We ran r2SCAN on a (0001) slab of ScTi2B6 (space group P6/mmm) and found that its surface energy is 3.9 J/m².
When GaSbO4 (space group P1) is calculated with PBEsol, the mean electron effective mass is 0.22 electron masses.
When K2Na2US4 (space group C2/m) is calculated with r2SCAN+rVV10, the electron density of states mass is 5.7 m_e, the effective density of conduction states at 300 K is 3.4e+20 per cm³, the distance to the next conduction band of its spin is 0.07 eV, the hole density of states mass is 17 m_e, the effective density of valence states at 300 K is 1.8e+21 per cm³ and the distance to the next valence band of its spin is 0.04 eV.
We ran r2SCAN on NiPtGa4 (space group P4/mmm) and found that its calculated band gap is 0.0 eV.
When AcBi2O4Br (space group P4/mmm) is calculated with r2SCAN, the energy above hull is 0.0 meV/atom, the cohesive energy is 4.68 eV/atom, the density is 8.50 g/cm³ and the formation energy with spin-orbit coupling is -1.973 eV/atom.
We ran r2SCAN on amorphous Zr65Co35 (remark: a learned potential made the glass) and found that its harmonic heat capacity (100 K) is 0.219 J/(g K), its harmonic heat capacity (150 K) is 0.264 J/(g K), its harmonic heat capacity (200 K) is 0.283 J/(g K), its harmonic heat capacity (250 K) is 0.293 J/(g K), its harmonic heat capacity (300 K) is 0.299 J/(g K) and its harmonic heat capacity (400 K) is 0.304 J/(g K).
We ran HSE06 on the O-As pair (O_{i}–As_{Si}) in α-quartz SiO2 (space group P3_221) and found that its binding energy (positive if they attract) (As_Si(+1) + O_i(0) → As_Si–O_i(+1)) is 0.09 eV, its binding energy (positive if they attract) (As_Si(+1) + O_i(-1) → As_Si–O_i(0)) is 1.96 eV and its binding energy (positive if they attract) (As_Si(0) + O_i(-1) → As_Si–O_i(-1)) is 3.54 eV.
When ordered Ba0.5Sr0.5Te (space group R-3m) (ε_[11-20] = +1.5%, uniaxial) is calculated with MACE-MPA-0 (machine-learned potential), the volume is 41 Å³ per atom.
We ran TM on AuGaTe2 (space group P1) and found that its calculated band gap is 0.4 eV.
We ran r2SCAN+SOC on a Pb substitutional on Y in YB6 (space group Pm-3m) (1-in-8 replacement) and found that its substitution energy is 4.6 eV.
We ran r2SCAN+rVV10 on NbSe3 (space group P2_1/m) (T = 600 K) and found that its median speed (heat carriers along the best direction) is 1.7 km/s and its median lifetime (heat carriers along the best direction) is 7.0 ps.
When ordered AuIn0.5Al0.5Te2 (space group I-4) is calculated with r2SCAN+rVV10, the quadrupole coupling size (Al) is 0.067 MHz, the highest NQR line (Al) is 0.020 MHz, the field gradient Vzz (Te) is -13.8 ×10²¹ V/m² and the field gradient's asymmetry (Te) is 0.90.
We ran r2SCAN on Ag8In2Ga3 (space group P2/m) and found that its unscreened plasma energy of free electrons is 5.55 eV, its least unscreened plasma energy over polarisations is 5.02 eV, its lowest plasmon is 9.34 eV, its plasmonic quality −ε1/ε2 at 633 nm is 1.1, its sunlight absorbed by an opaque piece is 21 % and its daylight through a 10 nm film is 21 %.
We ran r2SCAN on MgZn10In (space group Pmmm) and found that its plasma frequency is 7.24 eV, its rms Fermi velocity is 10.7 ×10⁵ m/s, its resistivity times mean free path is 10.7 ×10⁻¹⁶ Ω m², its lowest plasma frequency is 6.94 eV, its highest plasma frequency is 7.49 eV and its resistivity times mean free path along best axis is 10.3 ×10⁻¹⁶ Ω m².
When La3Al5O12 (space group Ia-3d) is calculated with r2SCAN, the r2SCAN gap without the coupling is 4.12 eV.
We ran HSE06 on Cr6O11 (space group P-1) and found that its sizes of the largest moments within atomic spheres (Cr) is 2.20 μB and its sizes of the largest moments within atomic spheres (O) is 0.30 μB.